Simulation summary

r2SCAN+rVV10 run on Bi3Eu4 (I-43d, #220) finished: volume of the unit cell (28 atoms) = 944.7 Å³
PBE run on MnNiP (Pnma) finished: volume of the unit cell (Z = 4) = 136.5 Å³, volume per atom = 11.37 Å³